Crystal  Space group  System  measured  Functional  Remark  Result
BaFe3(CO3)4  R3  -  -  HSE06  -  magnitude of the largest Fe magnetic moment within atomic spheres 3.48 μ_B
Nb2Rh3Ir3  Pmmm  -  -  r2SCAN  -  PDOS(EF) of niobium 4d orbitals per eV per atom of Nb 0.20; PDOS(EF) of rhodium 4d orbitals per eV per atom of Rh 0.39; PDOS(EF) of iridium 5d orbitals per eV per atom of Ir 0.40
Ge49S51 glass  -  -  -  r2SCAN+rVV10  a learned potential made the glass  mass density (ρ) 3.666 g/cm^3; tensile modulus 37.965 GPa; average number of nearest neighbors per atom 2.953; average nearest-neighbor bond length 2.354 angstrom; formation energy -0.174 eV per atom
Sn(100) on Ti-ended PbTiO3(100) (tetragonal perovskite structure)  -  -  -  r2SCAN+rVV10 with HSE06 band edges  -  n-type Schottky barrier 0.835 eV
Ag2SeO4(011) (Fddd)/BaTiO3(11-20) (R3m) junction  -  -  -  r2SCAN+rVV10  -  work of separation 1.33 J m-2; minimum interfacial distance 2.31 angstrom; interface dipole Δ -0.304 eV
wurtzite AlN  -  cerium dopant on an aluminum site  -  r2SCAN with HSE06 band edges  -  E(+/0) - E_VBM 2.96 eV; donor ionization energy (+/0) 2.64 eV; acceptor ionization energy (0/−) 5.49 eV; E_CBM - E(0/−) 0.11 eV
K3Ag3Bi2  R-3m  -  -  LDA  -  min. optical phonon freq. at Γ (imag. as negative) 51.40 cm^-1
CdRuPdIn  F-43m  -  -  AM05  -  calculated VBM–CBM gap 0.00 eV
WZ GaAs  -  +3.6% shear strain between [0001] and [1-100]  unstrained GaAs (F-43m): refractive index = 3.37 (at 1600 nm)  HSE06  -  strong optical absorption onset E_onset at 10 μm⁻¹ 2.782 eV; optical reflectivity at a wavelength of 589 nm 30.23 %; refractive index at a wavelength of 589 nm 3.435; extinction coefficient at 589 nm 0.152; refractive index at a wavelength of 193 nm 1.922; extinction coefficient at 193 nm 2.906
Cs2HgFBr3  Immm  -  -  PET-MAD-S 1.6 (machine-learned potential)  -  V/N 35.0 Å³/atom
ZrNbAl4  F-43m  -  -  r2SCAN  -  real part of the dielectric function at 633 nm 6.8; optical dielectric constant (imaginary part, 633 nm) 26
Ti2TaCu3  Pmmm  -  -  PBEsol  -  electronic DOS in a window of about ±0.2 eV centered on the Fermi energy 1.019 states/eV per atom; bulk resistivity × MFP, directional mean 6.080 10⁻¹⁶ Ω m²
Ni2GaSi3  C222_1  -  -  r2SCAN  -  V/N 13.0 Å³/atom
Bi6WO12  R-3  -  -  r2SCAN  -  high-frequency dielectric constant ε∞ 6.03; ionic contribution to the dielectric constant 45.0; refractive index n 2.45; Δn 0.010; sub-bandgap reflectance 0.177; electronic polarisability 44.0 Å³ per formula unit
HgGeSe  Pmn2_1  (100)-oriented surface, 11.6 Å film  -  HISS  -  surface electron affinity χ 4.35 eV
P-3m1 Ag2BaS2(0001) on F-43m InP(111)A, fit 2  -  -  -  r2SCAN+rVV10  -  work of separation 1.01 J m-2; minimum interfacial distance 2.53 angstrom; interface dipole Δ 0.124 eV
Cu2ScSe3  C2/m  -  -  r2SCAN  -  bulk resistivity times mean free path along the axis where the product is largest 58.2 ×10⁻¹⁶ Ω m²
Bi2ZnZrO6  R3  -  -  r2SCAN  elastically unstable  second-order elastic constant C11 165 GPa; second-order elastic constant C12 100 GPa; second-order elastic constant C13 32.0 GPa; second-order elastic constant C33 113 GPa; second-order elastic constant C44 18.0 GPa; second-order elastic constant C14 30.0 GPa
Li(O2)4  R-3m  (21-31)-oriented surface, outermost layer 2 O, subsurface Li  -  r2SCAN+rVV10  -  work function Φ 5.14 eV
Sm3CuGeS7  P6_3  -  density = 5.382 g/cm³ (hexagonal, calculated from X-ray cell)  HSE06  -  calculated density 5.31 g/cm^3; formation energy ΔEcp relative to the most competing phases -44 meV/atom
Ag3Zn4F12  Im-3  -  -  r2SCAN  -  calculated density 5.52 g/cm^3; formation energy ΔEcp relative to the most competing phases 21 meV/atom; cohesive energy per atom 3.39 eV per atom; N(EF) 0.77 per eV per atom
NaHg2IO6  R-3  -  -  HSE06  -  calculated minimum direct energy gap 2.10 eV; calculated SOC-corrected band gap 2.02 eV; calculated smallest same-k valence-to-conduction gap with SOC 2.02 eV
Ti3Ru4Si  R-3m  -  -  r2SCAN  -  V/N 13.9 Å³/atom
C6H3N2SBr  P-1  S vacancy, in equilibrium with the phases into which the crystal would decompose  -  r2SCAN+rVV10 with HSE06 band edges  -  formation energy E_f of the defect with charge 0 for a Fermi level at the top of the valence band 2.61 eV; formation energy E_f of the defect with charge -1 for a Fermi level at the top of the valence band 5.89 eV